First-principles data

DFT-r2SCAN run on GeMoO4 (space group I4_1md) finished: hull distance = 83 meV atom⁻¹, cohesion energy = 5.36 eV/atom, total DOS at the Fermi energy = 0.13 per eV per atom, band-structure Sommerfeld coefficient γ_band = 1.80 mJ/(mol K²), volumetric mass density = 6.19 g/cm³
DFT-r2SCAN run on Mg4Ag2Zn2Ga (space group P-1) finished: hull distance = 112 meV atom⁻¹, cohesion energy = 2.12 eV/atom, total DOS at the Fermi energy = 0.23 per eV per atom, band-structure Sommerfeld coefficient γ_band = 4.95 mJ/(mol K²), volumetric mass density = 5.24 g/cm³
DFT-r2SCAN run on Nb-Fe-Pt compound NbFe4Pt5 (space group P4/mmm) finished: hull distance = 34 meV atom⁻¹, cohesion energy = 5.76 eV/atom, total DOS at the Fermi energy = 0.62 per eV per atom, band-structure Sommerfeld coefficient γ_band = 14.7 mJ/(mol K²), volumetric mass density = 14.92 g/cm³, DFT+SOC formation energy = -0.397 eV/atom
DFT-r2SCAN run on Ti-Ir-Pd compound Ti6IrPd (space group I4/mmm) finished: hull distance = 55 meV atom⁻¹, cohesion energy = 5.34 eV/atom, total DOS at the Fermi energy = 1.02 per eV per atom, band-structure Sommerfeld coefficient γ_band = 19.28 mJ/(mol K²), volumetric mass density = 7.61 g/cm³, DFT+SOC formation energy = -0.421 eV/atom
DFT-r2SCAN run on Ti-Cu-Zn compound Ti3Cu2Zn (space group P2/m) finished: hull distance = 32 meV atom⁻¹, cohesion energy = 4.04 eV/atom, total DOS at the Fermi energy = 0.55 per eV per atom, band-structure Sommerfeld coefficient γ_band = 7.80 mJ/(mol K²), volumetric mass density = 6.37 g/cm³
r²SCAN+rVV10 run on CeSiI (space group P-3m1) finished: hull distance = 0.0 meV atom⁻¹, cohesion energy = 4.73 eV/atom, total DOS at the Fermi energy = 0.39 per eV per atom, band-structure Sommerfeld coefficient γ_band = 2.73 mJ/(mol K²), volumetric mass density = 5.57 g/cm³, DFT+SOC formation energy = -1.187 eV/atom
DFT-r2SCAN run on Ir-Zn compound IrZn4 (space group C2/c) finished: hull distance = 0.0 meV atom⁻¹, cohesion energy = 2.85 eV/atom, total DOS at the Fermi energy = 0.33 per eV per atom, band-structure Sommerfeld coefficient γ_band = 3.95 mJ/(mol K²), volumetric mass density = 10.95 g/cm³, DFT+SOC formation energy = -0.242 eV/atom
DFT-r2SCAN run on Ni5Pt6Sb (space group Immm) finished: hull distance = 41 meV atom⁻¹, cohesion energy = 5.13 eV/atom, total DOS at the Fermi energy = 0.80 per eV per atom, band-structure Sommerfeld coefficient γ_band = 22.4 mJ/(mol K²), volumetric mass density = 15.79 g/cm³, DFT+SOC formation energy = -0.124 eV/atom
DFT-r2SCAN run on Sc-Zr-Rh-Zn compound Sc2ZrRh4Zn (space group R-3m) finished: hull distance = 31 meV atom⁻¹, cohesion energy = 5.55 eV/atom, total DOS at the Fermi energy = 0.26 per eV per atom, band-structure Sommerfeld coefficient γ_band = 4.80 mJ/(mol K²), volumetric mass density = 8.56 g/cm³
DFT-r2SCAN run on yttrium tungsten nickel carbide Y2W4Ni3C3 (space group C2/c) finished: hull distance = 88 meV atom⁻¹, cohesion energy = 6.61 eV/atom, total DOS at the Fermi energy = 0.58 per eV per atom, band-structure Sommerfeld coefficient γ_band = 16.3 mJ/(mol K²), volumetric mass density = 11.41 g/cm³, DFT+SOC formation energy = -0.190 eV/atom
DFT-r2SCAN run on Ag2TeS3 (space group C2/c) finished: hull distance = 60 meV atom⁻¹, cohesion energy = 2.84 eV/atom, total DOS at the Fermi energy = 0.03 per eV per atom, band-structure Sommerfeld coefficient γ_band = 0.48 mJ/(mol K²), volumetric mass density = 5.92 g/cm³, DFT+SOC formation energy = -0.023 eV/atom
r²SCAN+U+rVV10 run on Cr(SO4)2 (space group C2/m) finished: hull distance = 120 meV atom⁻¹, total DOS at the Fermi energy = 0.20 per eV per atom, band-structure Sommerfeld coefficient γ_band = 5.2 mJ/(mol K²), volumetric mass density = 2.99 g/cm³
DFT-r2SCAN run on La-Pd-Cu-Al compound La2Pd4CuAl3 (space group P-4m2) finished: hull distance = 36 meV atom⁻¹, cohesion energy = 4.67 eV/atom, total DOS at the Fermi energy = 0.59 per eV per atom, band-structure Sommerfeld coefficient γ_band = 13.9 mJ/(mol K²), volumetric mass density = 7.25 g/cm³
DFT-r2SCAN run on Cr-Co-Rh compound CrCo2Rh (space group I-4m2) finished: hull distance = 124 meV atom⁻¹, cohesion energy = 4.55 eV/atom, total DOS at the Fermi energy = 0.72 per eV per atom, band-structure Sommerfeld coefficient γ_band = 6.84 mJ/(mol K²), volumetric mass density = 9.25 g/cm³
DFT-r2SCAN run on Sr-Mg-Pd compound Sr2MgPd2 (space group C2/m) finished: hull distance = 10 meV atom⁻¹, cohesion energy = 3.26 eV/atom, total DOS at the Fermi energy = 0.43 per eV per atom, band-structure Sommerfeld coefficient γ_band = 5.05 mJ/(mol K²), volumetric mass density = 5.21 g/cm³
DFT-r2SCAN run on Fe-Co-Ru-Al compound FeCoRuAl (space group F-43m) finished: hull distance = 103 meV atom⁻¹, cohesion energy = 5.18 eV/atom, total DOS at the Fermi energy = 0.58 per eV per atom, band-structure Sommerfeld coefficient γ_band = 5.44 mJ/(mol K²), volumetric mass density = 8.13 g/cm³